| Crystal | Space group | System | Theory | Remark | Result |
|---|---|---|---|---|---|
| Pnma SrHfO3(001) on R3m BaTiO3(11-20) | - | - | r2SCAN+rVV10 with HSE06 band edges | - | valence-band edge of SrHfO<sub>3</sub> above that of BaTiO<sub>3</sub> -0.172 eV; conduction-band edge of SrHfO<sub>3</sub> above that of BaTiO<sub>3</sub> 1.90 eV |
| CsTl<sub>2</sub>PuI<sub>6</sub> | P1 | - | r2SCAN+rVV10 | - | conduction-band density-of-states effective mass 19 m_0; CB effective density of states at room temperature 2e+21 cm⁻³; ΔE to next CB (same spin) 0.01 eV; energy distance to the bottom of the conduction band of opposite spin 0.00 eV; hole density-of-states effective mass 16 m_0; effective valence band density of states (300 K) 1.6e+21 cm⁻³ |
| Ga<sub>5</sub>AlP<sub>4</sub>As<sub>2</sub> | P3m1 | -1% [11-20] uniaxial strain | r²SCAN | - | lowest Γ-point phonon frequency excluding acoustic modes (imaginary reported as negative) 44.66 1/cm |
| Ca<sub>3</sub>LaRh | C2/m | - | r²SCAN | - | cell volume per atom 35 A^3/atom |
| EuTl<sub>2</sub> | P6<sub>3</sub>/mmc | - | r²SCAN | - | root-mean-square displacement of Eu along one axis at 298 K 0.136 Å; root-mean-square displacement of Tl along one axis at 298 K 0.137 Å |
| LiTiPtTl | F-43m | - | PBEsol | - | m<sub>e</sub>* 3.29 m_0 |
| GaAl<sub>2</sub>VO<sub>6</sub> | R3 | - | HSE06 | - | theoretical lowest direct bandgap 3.38 eV |
| Sr<sub>4</sub>Bi<sub>2</sub>O<sub>9</sub> | P2<sub>1</sub>/c | V<sub>Bi</sub> defect, 2b site (0.5, 0, 0) | r2SCAN with HSE06 band edges | further charges may be stable | transition level ε(3−/1−) measured from the VBM 1.78 eV; transition level ε(3−/1−) measured down from the CBM 0.58 eV; transition level ε(5−/3−) measured from the VBM 2.11 eV; transition level ε(5−/3−) measured down from the CBM 0.25 eV |